Calculated properties

Within DFT-PBEsol, purple plague (Al2Au) (space group Fm-3m) is found to have a volume of the unit cell (Z = 4) of 216.2 Å³.